Simulation summary

HSE06 gives TaMg₂O₃ [P3̄m1] a cell volume V of 57.90 Å³ and a number of formula units Z of 1.
PET-MAD-S 1.6 (machine-learned potential) predicts that AlInPAs [P3m1] has a conventional cell volume of 97.18 Å³, a number of formula units Z of 1 and a volume per atom of 24.30 Å³.
r2SCAN predicts that hcp iridium has a unit cell volume of 28.71 Å³, a number of atoms in the cell of 2 and a volume per atom of 14.35 Å³.
vdW-DF3-opt1 gives SnNi₄La [Cmmm] a unit cell volume (12 atoms) of 187.5 Å³.
r2SCAN predicts that MgNi2Sn [Fm-3m] has a cell volume V of 228.2 Å³, a number of formula units Z of 4 and a volume per atom of 14.26 Å³.
r2SCAN gives Sn₃Ir₂Hf₃ [P6̄2m] a unit cell volume (Z = 1) of 158.5 Å³ and a volume per atom of 19.81 Å³.
MACE-MPA-0+D3(BJ) (machine-learned potential) predicts that Cd₂SnCaO₄ [P1] has a cell volume V of 265.8 Å³ and a number of atoms in the cell of 16.
r2SCAN gives AlGaIn₃P₂As₃ [Cm] a unit cell volume of 498.2 Å³, a number of formula units Z of 2 and a volume per atom of 24.91 Å³.
BEEF-vdW predicts that Ti₂As [P6̄2m] has a cell volume of 145.2 Å³ and a number of atoms in the cell of 9.
PBEsol predicts that L12 Ni3Fe [Pm-3m] has a unit cell volume (Z = 1) of 42.43 Å³.
r2SCAN gives Tl2Mn2O7 [Fd-3m] a unit-cell volume of 973.3 Å³, a number of formula units Z of 8 and a volume per atom of 11.06 Å³.
SOGGA predicts that Na2RbPS4 [I-42m] has a unit cell volume of 403.2 Å³ and a number of atoms in the cell of 16.
r2SCAN gives Sn₄Pt₂Ru [R3̄m] a cell volume (hexagonal axes) of 439.1 Å³ and a number of formula units Z of 3.
r²SCAN+rVV10 predicts that GdRbSiS₄ [P2₁] has a unit cell volume of 356.0 Å³ and a number of atoms in the cell of 14.
r2SCAN predicts that VTiNiS₄ [Imma] has a volume of the conventional unit cell (Z = 4) of 478.5 Å³.
HSE06 predicts that spinel cadmium indate [Fd3̄m] has a unit cell volume (56 atoms) of 776.7 Å³ and a volume per atom of 13.87 Å³.
HSE12 predicts that Au₂As [Fm3̄m] has a cell volume (Z = 4) of 241.6 Å³.
MACE-MPA-0 (machine-learned potential) predicts that CrFeNiCu [P4mm] has a cell volume (4 atoms) of 46.17 Å³.
optB88-vdW gives Zr₃C₂N [I4/mmm] a cell volume V of 153.9 Å³ and a number of formula units Z of 2.
r2SCAN gives Rh₂LaGe₂ [I4/mmm] a unit cell volume (Z = 2) of 186.8 Å³.
PET-OMat-S (machine-learned potential) predicts that hexagonal Laves phase Co₃Mn₂Ge [P6₃/mmc] has a unit cell volume (12 atoms) of 150.5 Å³ and a volume per atom of 12.54 Å³.
r2SCAN predicts that Ag5Se3 [P-1] has a unit-cell volume (16 atoms) of 345.6 Å³.
PBE predicts that NiPdCoRu [Pmmm] has a unit-cell volume (Z = 1) of 51.94 Å³ and a volume per atom of 12.99 Å³.
PBEsol predicts that Sn₂PdNi [P2₁/m] has a unit cell volume (8 atoms) of 138.8 Å³.